Simulation summary

Task: estimate the DFT (r2SCAN) result for CoIr2 (space group P-3m1, No. 164).
Answer: slope of ln(magnetic moment) vs. ln(volume) 1.29 and inverse volume compressibility 310 GPa

Q: What does DFT (r2SCAN) give for a (101) slab of Li2TaO3 (space group Immm, No. 71) (a half-occupied layer of TaO termination above LiO)?
A: The Δz of surface Ta (positive away from the slab center) is -0.27 Å and the Δz of surface O (positive away from the slab center) is -0.09 Å.

Q: What does r²SCAN with HSE06 band edges give for an Au antisite on the Sc site in Au3ScO6 (space group P-1, No. 2) (chemical potential limit: equilibrium with host decomposition phases)?
A: The formation energy at the VBM for charge state 0 is 1.38 eV, the formation energy at the VBM for charge state -1 is 2.94 eV and the formation energy at the VBM for charge state -2 is 4.82 eV.

Task: estimate the DFT (PBEsol) result for FeNi3 (space group I4/mmm).
Answer: current-weighted carrier mean free path ℓ (300 K) 70 nm and transport spin polarization P (majority minus minority) 95 %

Q: What does DFT (PBEsol) give for Ti8Pt8InSi7 (space group F-43m)?
A: The formation energy per atom is -0.9 eV atom⁻¹.

Q: What does DFT (r2SCAN) give for the 119Sn Mössbauer spectrum of Sr2Rh5Sn4 (space group Fmmm, No. 69)?
A: The isomeric shift of Sn referred to CaSnO3 or SnO2 is 1.76 mm/s, the Sn quadrupole splitting is 1.58 mm/s, the EFG tensor eigenvalue Vzz for Sn is -17.9 ×10²¹ V/m² and the Sn-site field-gradient asymmetry parameter is 0.62.

Task: estimate the DFT (r2SCAN) result for Hf4AgSi4 (space group C2/m, No. 12).
Answer: volume 17 Å3/atom

Q: What does DFT (r2SCAN) give for Rb2Co3S4 (space group Ibam) (at 300 K)?
A: The lattice thermal conductivity (κl) along [100] is 2.4 W m-1 K-1, the phonon thermal conductivity along b is 2.3 W m-1 K-1 and the κph ∥ c is 1.5 W m-1 K-1.

Q: What does DFT (r2SCAN) give for Pt5Zn4Ga (space group P4/mmm, No. 123)?
A: The elastic stiffness C11 is 335 GPa, the elastic stiffness C12 is 107 GPa, the elastic stiffness C13 is 161 GPa, the elastic stiffness C33 is 247 GPa, the elastic stiffness C44 is 69.6 GPa and the elastic stiffness C66 is 55.4 GPa.

Task: estimate the MACE-MPA-0 (machine-learned potential) result for ZrPd2Zn (space group I4/mmm, No. 139).
Answer: VRH shear modulus G 43.47 GPa, isotropic Young's modulus in the Voigt–Reuss–Hill (VRH) scheme 118.2 GPa, c11 167.4 GPa, c12 113.5 GPa, c13 131.5 GPa and c33 187.8 GPa

Task: estimate the DFT (r2SCAN) result for ZrPd2Ag (space group Pmmn, No. 59).
Answer: elastic stiffness C11 258 GPa, elastic stiffness C12 97.0 GPa, elastic stiffness C13 120 GPa, elastic stiffness C22 256 GPa, elastic stiffness C23 116 GPa and elastic stiffness C33 259 GPa

Q: What does DFT (r2SCAN) give for a (001) slab of BaIrSn3 (space group I4mm, No. 107) (Ba termination above Sn)?
A: The electron work function is 2.2 eV.

Q: What does DFT (r2SCAN) give for TiVC (space group P3m1, No. 156)?
A: The mean interband ε″ (800–2500 nm) is 33.

Task: estimate the r²SCAN shifted to the HSE06 gap result for BaYON (space group Pca21).
Answer: zero-frequency electronic refractive index 2.14, high-frequency relative permittivity 4.59, optical constant n at 589 nm 2.25, long-wavelength refractive-index anisotropy 0.032, birefringence (λ = 589 nm) 0.046 and νd 13

Q: What does DFT (r2SCAN) give for Hf2Co3Ni (space group R-3m, No. 166) (remark: metallic, and in good metals electrons carry most of the heat)?
A: The bulk/shear modulus ratio is 2.28, the speed of sound (longitudinal) is 4.83 km/s, the transverse speed of sound is 2.54 km/s, the average sound velocity is 2.84 km/s, the θD is 354 K and the lower limit of lattice thermal conductivity is 0.97 W m-1 K-1.

Q: What does r²SCAN+rVV10 give for ordered InSe0.75S0.25 (space group P63mc, No. 186) (at T = 600 K)?
A: The lattice thermal conductivity (κl) along [100] is 4.8 W m-1 K-1, the phonon thermal conductivity along b is 4.8 W m-1 K-1 and the κph ∥ c is 0.43 W m-1 K-1.